Calculations on GdNi [Cmcm, #63] with DFT (r2SCAN) yield a total magnetic moment per formula unit of 7.4 Bohr magnetons.
With DFT (r2SCAN), we obtain for Cd3SiAs2S2 [P-4m2] a total magnetic moment per formula unit of 0.00 Bohr magnetons.
With DFT (r2SCAN), we obtain for BaSrAlSbO6 [F-43m, #216] a total magnetic moment per formula unit of 0.00 Bohr magnetons.
With r2SCAN+rVV10, we obtain for MoV2S4Se2 [P-3m1, #164] (remark: another spin order may be lower) a total magnetic moment per formula unit of 2.09 Bohr magnetons.
Calculations on Cu3Au-type PtNi3 with WC yield a total magnetic moment per formula unit of 2.25 Bohr magnetons.
Calculations on CrMoO3 [R-3c, #167] with SCAN (remark: another spin order may be lower) yield a total magnetic moment per formula unit of 3.55 Bohr magnetons.
With DFT (r2SCAN), we obtain for Zr2ReRu5B [I4mm, #107] a total magnetic moment per formula unit of 0.00 Bohr magnetons.
Calculations on defect chalcopyrite CdAl2Se4 [I-4, #82] with r2SCAN+rVV10 yield a total magnetic moment per formula unit of 0.00 Bohr magnetons.
Calculations on AgMgCl3 [R-3, #148] with DFT (r2SCAN) yield a total magnetic moment per formula unit of 0.00 Bohr magnetons.
With DFT (r2SCAN), we obtain for HfMoGe [Pnma] a total magnetic moment per formula unit of 0.00 Bohr magnetons.
Calculations on Fe2CoPt [Immm] with DFT (PBE) (remark: another spin order may be lower) yield a total magnetic moment per formula unit of 7.79 Bohr magnetons.
Calculations on Li2SrSiO4 [I-42m, #121] with DFT (r2SCAN) yield a total magnetic moment per formula unit of 0.00 Bohr magnetons.
With DFT (PBE), we obtain for TiV2NbO8 [Cmm2, #35] (remark: another spin order may be lower) a total magnetic moment per formula unit of 3.00 Bohr magnetons.
Calculations on ZrFe6Sn6 [P6/mmm] with DFT (PBE) yield a total magnetic moment per formula unit of 0.00 Bohr magnetons.
Calculations on C8HS [P1, #1] with r2SCAN+rVV10 yield a total magnetic moment per formula unit of 0.00 Bohr magnetons.
With DFT (r2SCAN), we obtain for CsPbZrF7 [Cmcm] a total magnetic moment per formula unit of 0.00 Bohr magnetons.
With r2SCAN+rVV10, we obtain for GaTeI [Pnnm, #58] a total magnetic moment per formula unit of 0.00 Bohr magnetons.
Calculations on CsCuScS3 [Cmcm] with DFT (r2SCAN) yield a total magnetic moment per formula unit of 0.00 Bohr magnetons.
With r2SCAN+rVV10, we obtain for KTaS3 [Pnma, #62] a total magnetic moment per formula unit of 0.00 Bohr magnetons.
Calculations on pyrochlore Yb2Sn2O7 with DFT (r2SCAN) yield a total magnetic moment per formula unit of 2.00 Bohr magnetons.
With r2SCAN+rVV10, we obtain for Sb3O3(BO3) [P2_1, #4] a total magnetic moment per formula unit of 0.00 Bohr magnetons.
Calculations on ZrTa4H2S [P4/nmm, #129] with DFT (r2SCAN) yield a total magnetic moment per formula unit of 0.00 Bohr magnetons.
With r2SCAN+D3(BJ), we obtain for V3Te4Se2 [P3m1, #156] (remark: other calculations of this phase find no net moment) a total magnetic moment per formula unit of 3.07 Bohr magnetons.
Calculations on SrY2ZnO5 [Pnma, #62] with DFT (r2SCAN) yield a total magnetic moment per formula unit of 0.00 Bohr magnetons.
Calculations on PaIr2Ga [Pmma, #51] with DFT (r2SCAN) yield a total magnetic moment per formula unit of 0.00 Bohr magnetons.
With DFT (PBEsol), we obtain for CaLa2RhO6 [R-3, #148] (remark: another spin order may be lower) a total magnetic moment per formula unit of 1.00 Bohr magnetons.
With AM05, we obtain for CaRhFeGe2 [I-4m2, #119] (remark: other calculations of this phase find no net moment) a total magnetic moment per formula unit of 0.54 Bohr magnetons.
Calculations on SrHfO3 [Pnma] with r2SCAN+rVV10 yield a total magnetic moment per formula unit of 0.00 Bohr magnetons.
Calculations on Hf3Nb2Al3 [P6_3/mcm, #193] with DFT (r2SCAN) yield a total magnetic moment per formula unit of 0.00 Bohr magnetons.
With r2SCAN+rVV10, we obtain for Li2MgI4 [Pmn2_1, #31] a total magnetic moment per formula unit of 0.00 Bohr magnetons.
Calculations on Na2SbAsSeS3 [P1] with r2SCAN+rVV10 yield a total magnetic moment per formula unit of 0.00 Bohr magnetons.
Calculations on IrRhNiAg [Cmm2, #35] with HSE12s (remark: another spin order may be lower) yield a total magnetic moment per formula unit of 2.52 Bohr magnetons.